Simulation summary

## IrNiRu2Sr2As4 in C222
r2SCAN+SOC results
cell volume V: 393.9 Å³
number of formula units Z: 2

## CeLi2K2O4 in C2/m
r²SCAN results
cell volume V: 258.5 Å³
number of formula units Z: 2
volume per atom: 14.36 Å³

## Cs2LiLuI6 in Fm-3m
r²SCAN results
cell volume V: 1694 Å³
number of formula units Z: 4

## KBrF4 (potassium tetrafluorobromate(III)) in I4/mcm
optB88-vdW results
cell volume V (24 atoms): 424.0 Å³

## SrFeO3 (strontium ferrate(IV)) in R-3m
r2SCAN+U results
cell volume V (hexagonal axes, 60 atoms): 720.6 Å³

## Ti2Mo2C3 in R-3m
r²SCAN results
cell volume V (hexagonal axes, Z = 3): 240.8 Å³
volume per atom: 11.46 Å³

## Al2Ni in I4/mmm
LDA results
cell volume V (6 atoms): 76.64 Å³

## Ga4GeSb2Se in I-4
r²SCAN results
cell volume V: 419.8 Å³
number of formula units Z: 2

## Mn2ZnN in Cmcm
r²SCAN results
cell volume V (16 atoms): 188.5 Å³
volume per atom: 11.78 Å³

## Cu2Ge in Pnma
r²SCAN results
cell volume V: 158.6 Å³
number of formula units Z: 4
volume per atom: 13.22 Å³

## Au4Sc in I4/m
HISS+SOC results
cell volume V (Z = 2): 174.9 Å³

## Ag2Se in Pnma
r²SCAN results
cell volume V: 244.8 Å³
number of formula units Z: 4

## InScO3 in R-3
WC results
cell volume V (hexagonal axes, 30 atoms): 368.6 Å³

## Fe2MnCrZr2 in Cmcm
GGA-PBEsol results
cell volume V: 334.0 Å³
number of atoms in the cell: 24

## CaNb2O6 (calcium metaniobate) in R3
MACE-MPA-0 (machine-learned potential) results
cell volume V (hexagonal axes): 1113 Å³
number of atoms in the cell: 81

## Pb2Sn4MgCdTe8 in Fmmm
SOGGA results
cell volume V: 1919 Å³
number of formula units Z: 4